DFT results

## tetragonal VW5Al2 (P-4m2, no. 115)
r²SCAN results
DOS at the Fermi level: 0.32 per eV per atom

## P-4m2 Si3Ge(110) [diamond structure (100)] on P63/mmc WSe2(0001)
r2SCAN+rVV10 results
interfacial work of separation: 0.40 J/m^2
minimum distance across the interface d_min: 2.77 angstrom
interfacial dipole: 0.60 eV

## cubic MgMnPdAu (F-43m, no. 216)
r²SCAN results
cell volume per atom: 16.1 A^3/atom

## orthorhombic C6H2CaO4S (Pbcm, no. 57)
HSE06 results
calculated energy band gap: 3.67 eV

## orthorhombic LaCm3O4Br4 (Amm2, no. 38)
r2SCAN+rVV10 results
number of 5d electrons per lanthanum atom in filled states: 1.2
occupied La 5d band centre relative to the VBM: -2.76 eV
number of 4f electrons per lanthanum atom in filled states: 0.2
occupied La 4f band centre relative to the VBM: -1.78 eV
occupation number n_6d per Cm atom: 1.2
centre of the filled Cm 6d band with respect to the valence band maximum: -2.76 eV

## Ba2PuO5(OH) (P1)
r2SCAN+U results
max. atomic-sphere spin moment m_s: 1.13 Bohr magnetons

## Fe3Cd gate on a-ZrO2
r²SCAN results
remark: a learned potential made the glass; this method failed a lab check: effective work function on HfO₂
metal gate effective work function: 3.92 eV

## tetragonal Fe2Zn3 (I4/mmm, no. 139)
r²SCAN results
Fe-3d N(E_F) per eV per Fe atom: 0.63
Zn-3d N(E_F) per eV per Zn atom: 0.008

## beta-Si3N4, oxygen–carbon defect pair (O_i–C_Si)
HSE06 results
remark: C_Si–O_i(+2) can rearrange into a lower defect; C_Si–O_i can rearrange into a lower defect; the host may rearrange around C_Si–O_i(+2); shallow levels aren't counted
upper limit of the stable charge-state range: 2 e

## chalcopyrite ZnSnAs2, mobile electrons
r2SCAN + spin-orbit coupling results
remark: The undoped crystal's own electrons and holes change the coefficient by 10 μV/K or more up to 10¹⁸ per cm³ at 900 K, and the second set's often at heavier doping and lower temperature too. Those values hang on the gap, and on giving electrons and holes the same relaxation time. r2SCAN usually makes a gap too narrow. HSE06 gives these bands a gap of 0.71 eV
thermoelectric power at 300 K and a carrier density of 1e+18 cm⁻³: -95 μV/K
thermoelectric power at 300 K and a carrier density of 1e+19 cm⁻³: -36 μV/K

## orthorhombic Fe3Pd5 (Cmmm, no. 65)
r²SCAN results
vibrational free energy at 50 K: 28 meV/atom
vibrational free energy at 100 K: 24 meV/atom
vibrational free energy at 200 K: 4 meV/atom
vibrational free energy at 298 K: -27 meV/atom
vibrational free energy at 600 K: -165 meV/atom
vibrational free energy at 1000 K: -408 meV/atom

## orthorhombic HfTi2Ru (Immm, no. 71)
r²SCAN results
remark: metallic, and in good metals electrons carry most of the heat
bulk modulus divided by modulus of rigidity: 1.86
longitudinal wave velocity: 5.30 km/s
speed of sound (transverse waves): 2.97 km/s
average sound velocity: 3.30 km/s
Θ_D: 382 K
theoretical minimum κ_L: 0.95 W/(m K)

## tetragonal BaNbRhAs2 (I-4m2, no. 119)
r²SCAN results
Ba-5d N(E_F) per eV per Ba atom: 0.22
Nb-4d N(E_F) per eV per Nb atom: 1.28
Rh-4d N(E_F) per eV per Rh atom: 0.81
As-4s N(E_F) per eV per As atom: 0.013
As-4p N(E_F) per eV per As atom: 0.19

## monoclinic Ba4PtAg2 (C2/m, no. 12)
r²SCAN results
Ag–Ag nearest-neighbor distance: 2.87 angstrom
Ba–Pt nearest-neighbor distance: 3.13 angstrom

## GaSiPS (P3m1)
r2SCAN+rVV10 and r2SCAN results
Fröhlich α (electrons): 0.285
polaron binding energy E_pol (electron): 13 meV
polaronic electron mass: 0.50 m_0
dimensionless Fröhlich hole–phonon coupling constant: 0.366
hole-polaron binding energy E_b: 17 meV
polaron-renormalised hole mass: 0.52 m_0

## paraelectric Sn2P2S6, holes
HSE06 + spin-orbit coupling results
thermoelectric power at 900 K and a carrier density of 1e+18 cm⁻³: 723 μV/K
thermoelectric power at 900 K and a carrier density of 1e+19 cm⁻³: 524 μV/K
thermoelectric power at 900 K and a carrier density of 1e+20 cm⁻³: 327 μV/K
thermoelectric power at 900 K and a carrier density of 1e+21 cm⁻³: 137 μV/K

## cubic Ca3YAu4 (Im-3m, no. 229), neutral gold antisite on the calcium site, periodic cell with 32 atoms
PBEsol results
DOS within ~0.4 eV of E_F: 0.603 states/eV per atom

## NaDyNiWO6 (P21), (100) surface, ending in O over O, O and Dy
r2SCAN+U results
remark: 4f levels left out
height of occupied surface states above the valence-band maximum (VBM): 0.24 eV
empty surface state depth below E_C: 0.74 eV
tensile surface stress τ averaged over in-plane directions: 0.3 N/m

## tetragonal Ho2Ni2Sn (P4/mbm, no. 127)
r²SCAN results
C11: 147 GPa
C12: 66.5 GPa
C13: 80.1 GPa
C33: 122 GPa
C44: 48.3 GPa
C66: 43.2 GPa

## trigonal SrEuZn2O2S2 (P3m1, no. 156)
r²SCAN results
saturation magnetisation μ_0M_s: 0.54 T
spin polarization P at the Fermi energy: 86 %

## trigonal CoPtF6 (P-31c, no. 163)
SOGGA11 results
remark: doubtful: it includes the strain energy of another functional's geometry
formation energy from the elements: -1.18 eV atom⁻¹

## tetragonal MgIr4Zn2Sn (P4/mmm, no. 123)
r²SCAN results
Ir–Zn nearest-neighbor distance: 2.66 angstrom
Mg–Ir nearest-neighbor distance: 2.66 angstrom
Ir–Sn nearest-neighbor distance: 2.67 angstrom

## monoclinic BaAmO3 (C2/c, no. 15)
r2SCAN shifted to the HSE06 gap results
calculated blueshift of the absorption onset from the bandgap: 0.23 eV
direct absorption edge (α = 10 μm⁻¹): 2.76 eV
α_dir(589 nm): 0.00 per μm
η_max of an ideal 0.5 μm thick solar cell (direct transitions only): 7.6 %

## YAu4Bi (P6/mmm)
r²SCAN results
electric field gradient V_zz at Bi: -77.1 ×10²¹ V/m²
electric field gradient asymmetry η at the bismuth nucleus: 0.00
magnitude of the Bi quadrupole coupling constant: 787 MHz
highest Bi NQR frequency: 131 MHz

## tetragonal Y2ZrAs3 (I4/mmm, no. 139)
r²SCAN results
calculated energy band gap: 0.00 eV

## a-Al0.9Si0.1O1.55/4H-SiC interface
r²SCAN results
remark: a learned potential made the glass
volumetric mass density of the gate dielectric: 2.67 g/cc
relative permittivity of the insulating film at optical frequencies: 2.49

## monoclinic LiAg2NpCl8 (P2/m, no. 10)
r2SCAN+rVV10 results
calculated energy band gap: 0.00 eV

## HgCdTe2 (R3m)
r2SCAN+rVV10 results
energy above hull (E_hull): 4 meV/atom
cohesive energy (E_coh): 2.10 eV atom⁻¹
calculated density: 6.80 g/cc
formation energy with SOC: -0.340 eV atom⁻¹

## orthorhombic BaGa2Se4 (Cccm, no. 66), substitutional vanadium on the gallium site
r2SCAN+rVV10 with HSE06 band edges results
zero-phonon line energy E_ZPL for capture of an electron by the defect with charge +1: 1.98 eV
lattice relaxation energy for electron capture by the +1 charge state: 0.37 eV
average vibrational quantum for electron capture by a centre of charge +1: 23 meV
lower bound on the Huang–Rhys factor S for electron capture in charge state +1: 15.6
classical barrier for nonradiative electron capture in the +1 charge state: 1.79 eV
photoluminescence peak energy for radiative recombination of a conduction-band electron with the defect in charge state +1: 1.62 eV

## X2 phase Y2SiO5
r2SCAN+rVV10 results
calculated density: 4.49 g/cc
E_hull (compound itself excluded from the hull): -35 meV/atom
cohesive energy (E_coh): 7.17 eV atom⁻¹
measured: density = 4.54 g/cm³

## a-Si36.1La4.5O20.8N38.7
r2SCAN+rVV10 results
remark: a learned potential made the glass
high-frequency dielectric constant: 3.65
ε_s: 9.36

## BeO (P42/mnm), -3% uniaxial strain along [100]
HSE06+BSE results
E_b (lowest direct exciton): 0.687 eV
E_X (lowest bright state): 8.592 eV
real part of the complex refractive index at 589 nm with excitonic effects: 1.754
measured: unstrained BeO (bromellite (wurtzite type), P63mc): refractive index = 1.719 (at 589 nm); unstrained BeO (wurtzite, P63mc): exciton binding energy = 175 meV, or 0.175 eV